rhombohedral Be<sub>4</sub>Si<sub>3</sub>BC<sub>3</sub>N in R3m, interstitial H by the study of a defect in DD-RSH-CAM (with r²SCAN's lattice and size correction) -> donor level below the CBM (DD-RSH-CAM) 1.00 eV, E<sub>A</sub> − E<sub>VBM</sub> of the defect (DD-RSH-CAM) 0.45 eV, DD-RSH-CAM depth of the defect's deepest level from the nearer band edge 0.45 eV